Calculated properties

formula & symmetry & theory & result \\
\hline
NaCaCoF6 & C2/c & PBE+U & cell volume V (Z = 4) 500.0 Å³ \\
Ba5SrTe2Se4 & C2/m & BEEF-vdW & unit cell volume 935.3 Å³; number of formula units Z 2 \\
DyAl$_3$C$_3$ & Pbca & r2SCAN+rVV10 & volume of the unit cell 696.1 Å³; number of atoms in the cell 56; volume per atom 12.43 Å³ \\
PtAlSn & F$\bar{4}$3m & PET-OMat-S (machine-learned potential) & unit cell volume 242.4 Å³; number of atoms in the cell 12; volume per atom 20.20 Å³ \\
LaAuS$_2$ & Pc & MACE-MPA-0+D3(BJ) (machine-learned potential) & volume of the unit cell 212.5 Å³; number of formula units Z 2; volume per atom 26.56 Å³ \\
Au$_2$Be & I4/mmm & r2SCAN meta-GGA & unit cell volume (Z = 2) 86.04 Å³ \\
Hf$_3$Mn$_2$Ag & P4/mmm & r2SCAN meta-GGA & volume of the unit cell (Z = 1) 101.9 Å³ \\
WO$_3$ & P6mm & r2SCAN meta-GGA & volume of the unit cell (Z = 3) 182.2 Å³ \\
Pb$_3$Si$_2$C$_3$ & Amm2 & DFT (PBE) & unit cell volume 337.7 Å³; number of formula units Z 2; volume per atom 21.11 Å³ \\
Ru4Pt3 & I4/mmm & r2SCAN meta-GGA & cell volume V 199.8 Å³; number of formula units Z 2 \\
SrBe2As2 & P-3m1 & r2SCAN meta-GGA & conventional cell volume 95.60 Å³; number of formula units Z 1 \\
CaAg & P4/mmm & DFT-LDA & volume of the unit cell (2 atoms) 45.48 Å³ \\
Al3As2Sb & Cm & PET-OMAD-S (machine-learned potential) & volume of the conventional unit cell (24 atoms) 597.0 Å³ \\
Ta$_2$C & Pnnm & MACE-MPA-0 (machine-learned potential) & unit cell volume 83.47 Å³; number of formula units Z 2 \\
Ce$_2$Cu$_2$Cd & Immm & PET-OMat-S (machine-learned potential) & cell volume 217.3 Å³; number of atoms in the cell 10 \\
TiWO5 & Amm2 & CHGNet 0.3.0 (machine-learned potential) & volume of the conventional unit cell (Z = 2) 187.9 Å³ \\
Co4Ag3 & R-3m & DFT (PBEsol) & unit cell volume (hexagonal axes) 278.2 Å³; number of atoms in the cell 21; volume per atom 13.25 Å³ \\
AuAgZn2 & Fm-3m & r2SCAN meta-GGA & unit cell volume 248.0 Å³; number of formula units Z 4 \\
SnPtSe$_4$ & P2/c & rev-vdW-DF2 & cell volume V (Z = 2) 288.2 Å³; volume per atom 24.02 Å³ \\
CuAgSe4O10 & P-1 & HSE06+D3(BJ) & unit-cell volume 229.7 Å³; number of formula units Z 1 \\
HfNi$_2$Si$_2$ & I4/mmm & DFT-LDA & cell volume V 129.6 Å³; number of formula units Z 2 \\
zinc-blende SiGe & F-43m & r2SCAN meta-GGA & conventional cell volume 170.5 Å³; number of formula units Z 4 \\
LiPbP & P42/mmc & DFT (PBE) & cell volume 160.5 Å³; number of atoms in the cell 6 \\
BaMg$_2$Bi$_2$ & P$\bar{3}$m1 & DFT (PBEsol) & cell volume V 166.5 Å³; number of formula units Z 1 \\